Q: What does GGA-PBEsol give for PdCuSbSeS in Cmc21?
A: The cell volume is 392.8 Å³ and the number of atoms in the cell is 20.

Q: What does GGA-PBEsol give for Pb₂HfSnO₆ in R3m?
A: The unit-cell volume (hexagonal axes, 30 atoms) is 417.0 Å³.

Q: What does SevenNet-l3i5 (machine-learned potential) give for NbCoNiAl in F4̄3m?
A: The unit-cell volume (Z = 4) is 212.4 Å³.

Q: What does GGA-PBEsol give for PtCo₂Ni₂Al₅ in R3m?
A: The unit cell volume (hexagonal axes) is 363.8 Å³ and the number of formula units Z is 3.